V₂Co₃ [I4/mmm], under an applied pressure of 8 GPa / r²SCAN / lowest optical phonon at the zone centre (negative if imaginary) 112.8 cm⁻¹
MgCd₃Zn₂Se₆ [P3m1], under biaxial strain of +1.6% in the (112̄0) plane / PET-OMat-S (machine-learned potential) / lowest optical phonon at the zone centre (negative if imaginary) 24.02 cm⁻¹